Computed values

When trigonal LaCeO2S in P3m1 is calculated with r2SCAN, the total spin moment is 1.0 μB per formula unit.
We ran r2SCAN on cubic Ni12Si in Im-3 and found that its net magnetic moment is 7.35 μB/formula unit.
We ran r²SCAN+rVV10 on RhNb2O7 in Pnma and found that its total spin moment per formula unit is 0.00 μB.
We ran r2SCAN on cubic MnRuIrSn in F-43m and found that its magnetic moment is 0.00 μB per formula unit.
We ran r2SCAN on hexagonal Ni2SnTe2 in P6_3/mmc and found that its net magnetic moment is 0.00 μB per formula unit.
When tetragonal HfCuGe2 in P4/nmm is calculated with r2SCAN, the magnetic moment is 0.00 μB per formula unit.
We ran r2SCAN on orthorhombic AgCuSe in Cmcm and found that its total spin moment is 0.00 μB/formula unit.
We ran r²SCAN+rVV10 on monoclinic Ag3AuCl8 in C2/m and found that its total magnetic moment per formula unit is 0.00 μB.
When orthorhombic Ca5Ga6O14 in Cmc2_1 is calculated with r2SCAN, the magnetic moment per formula unit is 0.00 μB.
We ran r²SCAN+rVV10 on monoclinic NaLaGeSe4 in P2_1 and found that its net magnetic moment per formula unit is 0.00 μB.
We ran PBEsol on rhombohedral MnFeBr6 in R3 (remark: another spin order may be lower) and found that its total spin moment is 1.00 μB/formula unit.
When LuAgTe2 in P2/m is calculated with r²SCAN+rVV10, the net moment is 0.00 μB per formula unit.